Calculated properties

Crystal, Space group, Case, Functional, Result
Os2HfSi, Fm-3m, "temperature: 900, bands: hse06, carriers: holes, doping: 19", "AMSET without the carriers' screening of phonons (r2SCAN's bands fitted to HSE06's, without spin-orbit coupling)", Seebeck coefficient with 10¹⁹ holes per cm³ at 900 K by AMSET 340 μV/K
half-Heusler HfIrSb, -, "temperature: 900, bands: hse06, carriers: holes, doping: 19", "AMSET without the carriers' screening of phonons (r2SCAN's bands fitted to HSE06's, with spin-orbit coupling)", Seebeck coefficient with 10¹⁹ holes per cm³ at 900 K by AMSET 454 μV/K; peak power factor with holes at 900 K by AMSET 39.0 μW/(cm K²); peak power factor with holes at 900 K by AMSET along the best axis 39.0 μW/(cm K²); ratio of the best axis's peak power factor with holes at 900 K by AMSET to the worst axis's at that doping 1.0; peak figure of merit with holes at 900 K for an assumed lattice 1.44